hexagonal Mg2CuAl3 (space group P63/mmc) / r2SCAN / intraband plasma frequency 5.84 eV / square root of the mean-square Fermi velocity 8.06 ×10⁵ m/s / resistivity–mean free path product (ρλ) 12.7 ×10⁻¹⁶ Ω m² / minimum plasma frequency 4.31 eV / maximum Drude plasma frequency 6.48 eV / resistivity scaling figure of merit ρλ for the best axis 10.8 ×10⁻¹⁶ Ω m²
orthorhombic Sr3Pd2Zn3 (space group Cmcm) / r2SCAN / intraband plasma frequency 3.07 eV / square root of the mean-square Fermi velocity 4.24 ×10⁵ m/s / resistivity–mean free path product (ρλ) 24.7 ×10⁻¹⁶ Ω m² / minimum plasma frequency 2.33 eV / maximum Drude plasma frequency 3.71 eV / resistivity scaling figure of merit ρλ for the best axis 18.0 ×10⁻¹⁶ Ω m²